orthorhombic ZnCd2SSe2 (Imm2, No. 44) | GGA-PBE | volume of the unit cell (12 atoms): 315.4 Å³ | volume per atom: 26.28 Å³
ZnSc2SnN4 (I-4) | AM05 | cell volume V (16 atoms): 222.3 Å³
tetragonal La3Ga2 (I4/mmm, No. 139) | DFT-LDA | unit cell volume: 268.7 Å³ | number of atoms in the cell: 10
rhombohedral lanthanum gallate (R-3c, No. 167) | GGA-PBEsol | unit-cell volume (hexagonal axes): 351.1 Å³ | number of atoms in the cell: 30 | volume per atom: 11.70 Å³
Y3Ni2C4I (Amm2) | r²SCAN | conventional cell volume (20 atoms): 315.6 Å³
Ti2AlN MAX phase | AM05 | unit cell volume: 102.9 Å³ | number of atoms in the cell: 8
tetragonal CaFe2Se4 (I41/amd, No. 141) | MACE-MPA-0 (machine-learned potential) (remark: doubtful: it relaxed to a cell whose proportions differ from the given one's by over 8%) | cell volume: 622.3 Å³ | number of formula units Z: 4
CsPbP (R3m) | HSE | unit-cell volume (hexagonal axes): 322.7 Å³ | number of formula units Z: 3
trigonal HfMo5N6 (P-31m, No. 162) | GGA-PBE | cell volume: 124.5 Å³ | number of formula units Z: 1
cubic SnPo (F-43m, No. 216) | r²SCAN | unit cell volume: 387.1 Å³ | number of formula units Z: 4
trigonal Y3IrAg2 (P-3m1, No. 164) | DFT-LDA | unit cell volume (Z = 1): 125.3 Å³
monoclinic SnSi7C8 (Cm, No. 8) | PET-OMat-S (machine-learned potential) | conventional cell volume: 357.1 Å³ | number of formula units Z: 2 | volume per atom: 11.16 Å³
rhombohedral cesium iodate (CsIO3) (R3m, No. 160) | revPBE+D3 | unit cell volume (hexagonal axes, Z = 3): 325.2 Å³
orthorhombic TaMo3W4B4 (Amm2, No. 38) | PET-OMat-S (machine-learned potential) | conventional cell volume (24 atoms): 300.8 Å³ | volume per atom: 12.53 Å³
orthorhombic SrIr2Ge2 (Fmmm, No. 69) | MACE-MPA-0 (machine-learned potential) | unit-cell volume (20 atoms): 394.0 Å³
TiPb (Cmcm) | r2SCAN+SOC | unit cell volume (Z = 4): 174.3 Å³
YPdAs (F-43m) | DFT-LDA | cell volume V: 242.5 Å³ | number of formula units Z: 4 | volume per atom: 20.20 Å³
monoclinic CoPd3Au (Cm, No. 8) | r²SCAN | volume of the unit cell (20 atoms): 297.8 Å³
hexagonal SrSn2 (P63/mmc, No. 194) | r2SCAN+rVV10 | cell volume V: 199.1 Å³ | number of atoms in the cell: 6
AgScSe2 (P4/mmm) | GGA-PBE | volume of the unit cell: 86.01 Å³ | number of formula units Z: 1 | volume per atom: 21.50 Å³
ScNi4Zn (F-43m) | r²SCAN | unit cell volume (Z = 4): 299.3 Å³
indium phosphide (InP) | GGA-PBE | cell volume V: 211.6 Å³ | number of atoms in the cell: 8
hexagonal HfWN2 (P-6m2, No. 187) | PET-OMAD-S (machine-learned potential) | unit cell volume: 43.10 Å³ | number of formula units Z: 1 | volume per atom: 10.78 Å³
rhombohedral Mo3Rh2Cu3 (R32, No. 155) | r²SCAN | cell volume (hexagonal axes, Z = 3): 332.8 Å³